Calculated properties

Within DFT-PBEsol, MgZr2Pt9 (P4/mmm) ((110) biaxial strain, ε = +2%) is found to have a calculated band gap of 0.00 eV.

Substitutional Ni on the Ti site in Ba3HfTi2O9 (P-3m1) (site fraction 1/4) was studied in DFT-r2SCAN, where its substitution energy equals 8.50 eV.

LuTaS4 (C2/c) (+1% uniaxial strain along [001]) was studied in DFT-r2SCAN, where its energy relative to the unstrained cell equals 0.880 meV/atom and its uniaxial stress, positive in tension equals 1.347 GPa.

Within r²SCAN+SOC, Y2PbSi (Amm2) is found to have a density of states within about 0.2 eV of the Fermi level of 0.489 states/eV per atom and a mean Fermi velocity of 4.760 10⁵ m/s.

Mg3Rh2Pt (P-3m1) was studied in DFT-r2SCAN, where its states at the Fermi level equals 0.38 per eV per atom.

CuAlTeS (Cc) was studied in r²SCAN+SOC, where its undoped Seebeck coefficient with scattering by density of states (900 K) equals -616 μV/K.

YIn(PO4)2 (I-4m2) (at 300 K) was studied in DFT-r2SCAN, where its lattice thermal conductivity within one 100 nm grain (a) equals 4.7 W/(m K), its lattice thermal conductivity within one 100 nm grain (b) equals 4.7 W/(m K) and its lattice thermal conductivity within one 100 nm grain (c) equals 6.0 W/(m K).

Ca vacancy in Ba2CaTeO6 (Fm-3m) (in the growth that favours it most) was studied in r²SCAN with HSE06 band edges, where its formation energy with Fermi level in mid gap equals -0.39 eV.

Within r²SCAN+rVV10, R-3m RbNdO2(0001) on P63/mmc MoTe2(0001) is found to have a work of separation of 0.286 J/m², a shortest distance across of 3.89 Å and an interface dipole of -2.42 eV.

AgBi2IrO8 (Cmmm) was studied in DFT-r2SCAN, where its mean Bader charge (Ag) equals 1.12 e, its mean Bader charge (Bi) equals 2.33 e, its mean Bader charge (Ir) equals 2.19 e and its mean Bader charge (O) equals -1.00 e.

Substitutional F on the O site in AuAsO4 (C2/c) (8f site at (0.02, 0.23, 0.07), in equilibrium with the host's decomposition products) was studied in r²SCAN with HSE06 band edges, where its formation energy with Fermi level in mid gap equals 1.49 eV.

Within r²SCAN with hybrid band edges, amorphous Nb0.8Ho0.2O2.3 on GaN (remark: a learned potential made the glass; 4f levels left out) is found to have a hole barrier of 1.103 eV.

CaRh2GaGe (I4mm) was studied in r²SCAN+D3(BJ), where its volume equals 17.7 Å³ per atom.

Ti2GaN(0001) (P6_3/mmc) on a CdS(10-10) (P6_3mc) substrate was studied in r²SCAN+rVV10, where its shortest distance across equals 2.42 Å and its interface dipole equals -0.10 eV.

Substitutional Zr on the Mo site in 2H-MoS2 was studied in r²SCAN+rVV10 with HSE06 band edges, where its unpaired electrons (charge 0) equals 0.00, its unpaired electrons (charge -1) equals 1 and its unpaired electrons (charge -2) equals 0.00.

Rb2LaReN4 (I-4) (at 0.5 GPa) was studied in HSE06+BSE (remark: doubtful), where its binding energy of the lowest direct exciton equals 0.544 eV and its energy of the lowest bright exciton equals 2.526 eV.